crystal & symmetry & system & functional & remark & result \\
\hline
hexagonal GaN(11$\bar{2}$0)/CaCN$_2$(01$\bar{1}$2) & - & - & r²SCAN+rVV10 & - & separation work 0.80 J/m²; smallest cross-interface atomic separation 2.07 Å; interface dipole 1.05 eV \\
Al1 Cu1 In1 Li1 Te4 & #82 & +2% axial strain in the [110] direction & r2SCAN & - & lowest Γ-point phonon frequency excluding acoustic modes (imaginary reported as negative) 52.04 1/cm; ε$_∞$ (isotropic average) 7.737; orientationally averaged refractive index in the long-wavelength limit 2.781 \\
Cl6 K1 V1 & #216 & neutral vacant potassium site, 32-atom simulation cell & LDA & doubtful & total spin magnetic moment of the cell 0.000 Bohr magnetons; maximum atom-resolved spin moment 0.000 Bohr magnetons \\
Ga1 O3 V1 & #2 & - & r²SCAN+U & - & heat of formation -2.4 eV/atom \\
Cr1 P4 V3 & #6 & biaxially strained by +2% in the (001) plane & vdW-DF-cx & - & density of electronic states g(E) within roughly 0.2 eV on either side of the Fermi level 0.557 states/eV per atom \\
BiO(NO3) & Pcca & O vacancy, site 4d at 0.25 0 0.01 & r²SCAN+rVV10 with HSE06 band edges & further charges may be stable & emission FWHM at 300 K for hole capture in charge state 0 0.53 eV \\
Au3 Ga2 Pd4 & #12 & - & r2SCAN & - & reflectance at a wavelength of 450 nm 46 %; reflectance at a wavelength of 550 nm 55 %; reflectance at a wavelength of 633 nm 62 %; reflectance at a wavelength of 650 nm 64 % \\
RbBr(100)/AgYTe$_2$(001) & - & - & r²SCAN+rVV10 & - & separation work 0.386 J/m²; smallest cross-interface atomic separation 2.97 Å; interface dipole -1.25 eV \\
As3 Ga2 In1 & #186 & - & r²SCAN0 & - & computed band-gap energy 1.5 eV \\
Ag1 Au1 In4 & #187 & superlattice with 1/1 periodicity & PET-OMAD-S (machine-learned potential) & - & arithmetic mean of the Voigt and Reuss shear moduli 12.38 GPa; aggregate Young's modulus Y (VRH) 34.61 GPa; highest Γ-point phonon frequency of the simulation cell 156.7 1/cm; Voigt-Reuss-Hill Poisson ratio ν$_{VRH}$ 0.398; polycrystalline P-wave velocity 2.771 km/s; transverse sound velocity v$_t$ of the polycrystalline aggregate 1.139 km/s \\
Ga2 Hf1 Pd1 & #63 & - & r2SCAN & - & average volume per atom 16 Å^3/atom \\
Ag1 Mg1 O6 Se2 & #12 & - & r2SCAN & - & mean Ag spin magnetic moment including the spin polarization it induces 1 Bohr magnetons \\
Ba1 Mg1 Mo1 O6 Sr1 & #216 & - & PET-MAD-S 1.6 (machine-learned potential) & without LO-TO splitting & ω$_{max}$(Γ) 800 1/cm \\
Fe2 Pd9 Ta1 & #123 & - & r2SCAN & - & mean atoms-in-molecules (AIM) basin volume for Ta 12.6 Å3; mean atoms-in-molecules (AIM) basin volume for Fe 11.1 Å3; mean atoms-in-molecules (AIM) basin volume for Pd 15.7 Å3 \\
Nb1 O8 V3 & #8 & - & r²SCAN+U & - & phonon contribution to the Helmholtz free energy (T = 50 K) 73 meV/atom; phonon contribution to the Helmholtz free energy (T = 100 K) 72 meV/atom; phonon contribution to the Helmholtz free energy (T = 200 K) 65 meV/atom; phonon contribution to the Helmholtz free energy (T = 298 K) 51 meV/atom; phonon contribution to the Helmholtz free energy (T = 600 K) -27 meV/atom; phonon contribution to the Helmholtz free energy (T = 1000 K) -185 meV/atom \\
spinel Lu$_2$MnSe$_4$ & - & - & r²SCAN+rVV10 & - & Pugh's ratio B/G 2.81; longitudinal sound velocity v$_L$ 3.76 km/s; v$_t$ 1.85 km/s; mean acoustic wave velocity 2.07 km/s; characteristic Debye temperature Θ 208 K; minimum lattice thermal conductivity 0.47 W/(m·K) \\